## AgGeF6 (P-1)
r2SCAN results
Néel point: 5.0 K
TMF: 6.7 K
Curie–Weiss temperature: 0.40 K
spin-wave bandwidth: 4.5 meV
maximum magnon velocity: 1.5 km/s
min. magnon speed: 0.62 km/s

## MgCuZn11 (C2/m)
r2SCAN results
magnitude of CQ(Cu): 4.88 MHz
position of the highest-frequency peak in the copper NQR spectrum: 2.44 MHz